Computed values

Task: estimate the BLYP result for Sn₆S₃Te₂Se in Cm, No. 8 (remark: doubtful: it relaxed to a cell whose proportions differ from the given one's by over 8%).
Answer: unit cell volume 796.9 Å³ and number of atoms in the cell 24

Task: estimate the r²SCAN result for Y₂(PO₄)F₃ in P2₁/m, No. 11.
Answer: unit cell volume 295.0 Å³ and number of formula units Z 2

Q: What does GGA-PBEsol give for Cu₂ZnSiS₃Se in Cm, No. 8?
A: The unit cell volume is 292.5 Å³ and the number of formula units Z is 2.

Q: What does r²SCAN give for zinc-blende InSb?
A: The conventional cell volume (8 atoms) is 282.1 Å³.

Task: estimate the r²SCAN result for LuPdGe in Imm2.
Answer: conventional cell volume (36 atoms) 665.6 Å³

Task: estimate the GGA-PBE result for La₂CH₂ in P3̄m1, No. 164.
Answer: cell volume (5 atoms) 88.30 Å³

Task: estimate the r²SCAN result for C14 GdRu₂.
Answer: unit-cell volume (12 atoms) 214.8 Å³

Q: What does GFN1-xTB (tight binding) give for δ-TiN?
A: The unit cell volume is 73.33 Å³ and the number of atoms in the cell is 8.

Q: What does GGA-PBE give for 2H graphite (C) (remark: it relaxed far from the starting structure)?
A: The volume of the unit cell is 46.12 Å³, the number of atoms in the cell is 4 and the volume per atom is 11.53 Å³.

Q: What does GGA-PBEsol give for NaO₃Cl in P2₁/m, No. 11?
A: The unit cell volume is 139.2 Å³ and the number of formula units Z is 2.

Q: What does HSE06 give for Ga2BiSbO8 in Cmmm?
A: The unit cell volume is 268.0 Å³ and the number of atoms in the cell is 24.

Q: What does r²SCAN give for BaLa₅Ir₃ in C2/m, No. 12?
A: The conventional cell volume is 1287 Å³ and the number of atoms in the cell is 36.